First-principles data

r2SCAN run on SrPd3Al5 (Cmcm) finished: main component V_zz of the EFG tensor at Sr = 1.49 ×10²¹ V/m², (V_xx − V_yy)/V_zz at the Sr site = 0.31, Sr quadrupolar coupling constant C_Q (absolute value) = 11.0 MHz, highest nuclear quadrupole resonance frequency of strontium = 1.81 MHz
r2SCAN+rVV10 with HSE06 band edges run on P4/mmm FePt(100) on Fd-3m La2Hf2O7(110) (remark: this method failed a lab check: a barrier's change between two metals on one substrate) finished: n-type barrier height = 1.66 eV, p-type barrier height = 4.25 eV